According to r2SCAN+rVV10, cobalt perchlorate (space group R-3) has a quadrupole coupling size (Cl) of 6.24 MHz and a highest NQR line (Cl) of 3.12 MHz.